DFT results

Calculations on Al3Sc5C4 in P4/mbm with r2SCAN yield a per-atom electron population of the occupied Sc(3d) states of 1.7, a band center ε_3d − EF of occupied Sc states of -2.58 eV, a per-atom electron population of the occupied Al(3p) states of 2.1, a per-atom electron population of the occupied C(2p) states of 3.6 and a band center ε_2p − EF of occupied C states of -2.85 eV.